CuKH$_{2}$O$_{2}$ (C2)
functional: PBE+D3(BJ)
conventional cell volume: 169.5 Å³
number of formula units Z: 2

In$_{3}$Sc$_{2}$YN$_{6}$ (Cm)
functional: PET-MAD-S 1.6 (machine-learned potential)
unit cell volume: 300.0 Å³
number of atoms in the cell: 24

LuAlB4 (Cmmm)
functional: PBEsol
unit cell volume: 230.9 Å³
number of atoms in the cell: 24

Ag$_{4}$BeO$_{6}$ (R-3m)
functional: SevenNet-l3i5 (machine-learned potential)
unit-cell volume (hexagonal axes, Z = 3): 494.9 Å³
volume per atom: 15.00 Å³

SrLaO4 (Cm)
functional: WC
unit cell volume (Z = 2): 190.1 Å³
volume per atom: 15.84 Å³

NaAsSe2 (Pbca)
functional: optB88-vdW
cell volume V (64 atoms): 1685 Å³

KMn3F7 (Imma)
functional: PBE+U
unit cell volume (Z = 4): 648.1 Å³

VS2 (P63/mmc)
functional: r2SCAN+D3(BJ)
unit cell volume: 206.9 Å³
number of formula units Z: 4
volume per atom: 17.24 Å³

MnGe$_{2}$O$_{6}$ (P4$_{2}$/mnm)
functional: r²SCAN
volume of the conventional unit cell (Z = 2): 167.2 Å³
volume per atom: 9.290 Å³

USn (Pm-3m)
functional: HSE06
cell volume V (Z = 1): 53.17 Å³

Ti$_{4}$SiN$_{2}$ (Cmcm)
functional: r²SCAN
unit cell volume: 338.2 Å³
number of formula units Z: 4

W$_{2}$C (R-3m)
functional: GAM
unit cell volume (hexagonal axes, 9 atoms): 109.1 Å³